Simulation summary

IrCo7MnZr3 (space group R3m, no. 160) by r2SCAN meta-GGA -> (ρλ)_max (worst transport axis) 20.1 ×10⁻¹⁶ Ω m², current spin polarisation P 4 %
NiTmGe3 (space group Cmmm, no. 65) by r2SCAN meta-GGA -> (ρλ)_max (worst transport axis) 51.6 ×10⁻¹⁶ Ω m²
GaZn2Ca4 (space group R-3m, no. 166) by r2SCAN meta-GGA -> (ρλ)_max (worst transport axis) 25.6 ×10⁻¹⁶ Ω m²
Ni2Fe (space group Cmcm, no. 63) by r2SCAN meta-GGA -> (ρλ)_max (worst transport axis) 12.4 ×10⁻¹⁶ Ω m², current spin polarisation P 59 %
In3FeSc3Ge2 (space group P-62m, no. 189) by r2SCAN meta-GGA -> (ρλ)_max (worst transport axis) 45.1 ×10⁻¹⁶ Ω m²
SnGa3Ba4 (space group Pmm2, no. 25) by r2SCAN meta-GGA -> (ρλ)_max (worst transport axis) 197 ×10⁻¹⁶ Ω m², current spin polarisation P 5 %
ZrPtIn (space group P-62c) by r2SCAN meta-GGA -> (ρλ)_max (worst transport axis) 82.9 ×10⁻¹⁶ Ω m²
Pt3PdRh2 (space group P4/mmm, no. 123) by r2SCAN meta-GGA -> (ρλ)_max (worst transport axis) 7.94 ×10⁻¹⁶ Ω m²
Al2Ru2CaB (space group P4/mmm, no. 123) by r2SCAN meta-GGA -> (ρλ)_max (worst transport axis) 16.5 ×10⁻¹⁶ Ω m²
Co3Cr4Sc2C3 (space group C2/c, no. 15) by r2SCAN meta-GGA -> (ρλ)_max (worst transport axis) 51.7 ×10⁻¹⁶ Ω m², current spin polarisation P -51 %
Pd3Sn2Sb (space group Cmcm) by r2SCAN meta-GGA -> (ρλ)_max (worst transport axis) 15.4 ×10⁻¹⁶ Ω m²
CaPdSb2 (space group Cmcm) by r2SCAN+rVV10 -> (ρλ)_max (worst transport axis) 44.8 ×10⁻¹⁶ Ω m²